Simulation summary

According to r2SCAN+rVV10 with HSE06 band edges, a substitutional nickel impurity at the bismuth site (NiBi) in skippenite (Bi$_2$TeSe$_2$) (remark: further charges may be stable) has a unpaired electrons (charge +1) of 0.00, a unpaired electrons (charge -1) of 2 and a unpaired electrons (charge -3) of 0.00.
According to r2SCAN+rVV10 with HSE06 band edges, an yttrium antisite on the gold site (YAu) in cubic Y$_3$Au$_3$Bi$_4$ in I-43d, #220 has a unpaired electrons (charge +2) of 0.00, a unpaired electrons (charge +1) of 1 and a unpaired electrons (charge 0) of 2.
According to r2SCAN with HSE06 band edges, a boron self-interstitial (B$_\text{i}$) in kotoite-type Mg$_3$(BO$_3$)$_2$ (remark: further charges may be stable) has a unpaired electrons (charge +3) of 0.00, a unpaired electrons (charge 0) of 1, a unpaired electrons (charge -1) of 0.00, a unpaired electrons (charge -2) of 1 and a unpaired electrons (charge -3) of 0.00.
At the r2SCAN with HSE06 band edges level, a substitutional lithium impurity at the zinc site (LiZn) in orthorhombic ZnGa$_2$O$_4$ in Imma, #74 (remark: further charges may be stable) shows a unpaired electrons (charge 0) of 1 and a unpaired electrons (charge -1) of 0.00.